Zn4OSe3 (P-43m)
functional: a model fitted to full electron-phonon transport (PBEsol, on bands fitted to HSE06's)
highest direction-averaged electron power factor (PF), modelled by a fit to full matrix elements: 6.8 μW/(cm K²)